DFT results

Task: estimate the r2SCAN meta-GGA result for WPd$_9$Cu$_2$ in P4/mmm.
Answer: energy above hull (E$_{hull}$) 54 meV/atom, cohesive energy E$_c$ 4.45 eV per atom, total DOS at the Fermi energy 0.87 per eV per atom, γ$_{band}$ 24.6 mJ/(mol K²), mass density 12.17 g/cc and heat of formation with spin-orbit effects included -0.056 eV per atom